{"formula": "CoMn2B2", "sg": "Cmmm", "xc": "r2SCAN meta-GGA", "log moment slope with log volume": 0.76, "hydrostatic bulk modulus [GPa]": 215}